Formula	Space group	Functional	Nearest neighbours (Mg–Te) [Å]	Nearest neighbours (Hg–Te) [Å]
ordered Mg$_{0.5}$Hg$_{0.5}$Te	P$\bar{4}$m2	r2SCAN+rVV10	2.78	2.83